DFT (r2SCAN) gives TiSn<sub>2</sub>O<sub>6</sub> (P4<sub>2</sub>/mnm, #136) an elastic constant (C11) of 271 GPa, an elastic constant (C12) of 183 GPa, an elastic constant (C13) of 158 GPa, an elastic constant (C33) of 444 GPa, an elastic constant (C44) of 107 GPa and an elastic constant (C66) of 214 GPa.

r2SCAN+rVV10 predicts that As<sub>2</sub>S<sub>3</sub>O<sub>12</sub> (P2<sub>1</sub>/c, #14) has an elastic constant (C44) of 7.6 GPa, an elastic constant (C55) of 7.1 GPa, an elastic constant (C66) of 12.4 GPa, an elastic constant (C15) of 18.6 GPa, an elastic constant (C25) of 1.2 GPa and an elastic constant (C35) of 1.6 GPa.

DFT (r2SCAN) predicts that SrCu2Ge (P63/mmc) has an elastic constant (C11) of 159 GPa, an elastic constant (C12) of 56.5 GPa, an elastic constant (C13) of 17.5 GPa, an elastic constant (C33) of 99.6 GPa and an elastic constant (C44) of 14.9 GPa.

r2SCAN+U predicts that SrV<sub>3</sub>O<sub>7</sub> (Pnma, #62) has an elastic constant (C11) of 24.6 GPa, an elastic constant (C12) of 41.7 GPa, an elastic constant (C13) of 5.5 GPa, an elastic constant (C22) of 217 GPa, an elastic constant (C23) of 35.1 GPa and an elastic constant (C33) of 158 GPa.

DFT (r2SCAN) gives UIrAl (P-62m, #189) an elastic constant (C11) of 203 GPa, an elastic constant (C12) of 82.9 GPa, an elastic constant (C13) of 132 GPa, an elastic constant (C33) of 242 GPa and an elastic constant (C44) of 64.4 GPa.

r2SCAN+rVV10 gives C<sub>30</sub>H<sub>28</sub>N<sub>2</sub>O<sub>14</sub>Zn<sub>3</sub> (P-1, #2) an elastic constant (C11) of 45.9 GPa, an elastic constant (C12) of 14.6 GPa, an elastic constant (C13) of 30.4 GPa, an elastic constant (C22) of 21.5 GPa, an elastic constant (C23) of 19.4 GPa and an elastic constant (C33) of 72.3 GPa.

DFT (r2SCAN) predicts that La<sub>3</sub>Ru<sub>2</sub>Ga<sub>4</sub> (C2/m, #12) has an elastic constant (C46) of 17.6 GPa.

DFT (r2SCAN) gives HgBeS2 (I-42d) an elastic constant (C11) of 114 GPa, an elastic constant (C12) of 64.1 GPa, an elastic constant (C13) of 60.5 GPa, an elastic constant (C33) of 95.1 GPa, an elastic constant (C44) of 44.5 GPa and an elastic constant (C66) of 50.0 GPa.

DFT (r2SCAN) predicts that HfGa (Cmcm, #63) has an elastic constant (C11) of 185 GPa, an elastic constant (C12) of 80.4 GPa, an elastic constant (C13) of 108 GPa, an elastic constant (C22) of 300 GPa, an elastic constant (C23) of 53.8 GPa and an elastic constant (C33) of 230 GPa.

r2SCAN+rVV10 predicts that K2Cd(SeCN)4·2H2O (C2/c) has an elastic constant (C11) of 29.4 GPa, an elastic constant (C12) of 10.6 GPa, an elastic constant (C13) of 9.6 GPa, an elastic constant (C22) of 19.4 GPa, an elastic constant (C23) of 10.1 GPa and an elastic constant (C33) of 22.5 GPa.

r2SCAN+rVV10 predicts that C<sub>4</sub>H<sub>2</sub>N<sub>5</sub>O<sub>6</sub>Rb (Pc, #7) has an elastic constant (C11) of 27.5 GPa, an elastic constant (C12) of 22.3 GPa, an elastic constant (C13) of 14.1 GPa, an elastic constant (C22) of 34.9 GPa, an elastic constant (C23) of 18.0 GPa and an elastic constant (C33) of 51.9 GPa.

DFT (r2SCAN) gives Pd<sub>2</sub>TeO<sub>6</sub> (P4<sub>2</sub>/mnm, #136) an elastic constant (C11) of 226 GPa, an elastic constant (C12) of 168 GPa, an elastic constant (C13) of 177 GPa, an elastic constant (C33) of 379 GPa, an elastic constant (C44) of 68.5 GPa and an elastic constant (C66) of 142 GPa.

DFT (r2SCAN) predicts that FeCo<sub>4</sub> (I4/m, #87) has an elastic constant (C16) of 41.5 GPa.

DFT (r2SCAN) predicts that Sc<sub>2</sub>SiSe (Cmcm, #63) has an elastic constant (C44) of 45.8 GPa, an elastic constant (C55) of 105 GPa and an elastic constant (C66) of 56.2 GPa.

DFT (r2SCAN) predicts that SrHgAs<sub>2</sub>O<sub>7</sub> (P-1, #2) has an elastic constant (C11) of 133 GPa, an elastic constant (C12) of 44.5 GPa, an elastic constant (C13) of 58.0 GPa, an elastic constant (C22) of 109 GPa, an elastic constant (C23) of 41.4 GPa and an elastic constant (C33) of 126 GPa.

r2SCAN+U gives Mg<sub>14</sub>NiMnO<sub>16</sub> (Pmmm, #47) an elastic constant (C44) of 144 GPa, an elastic constant (C55) of 145 GPa and an elastic constant (C66) of 145 GPa.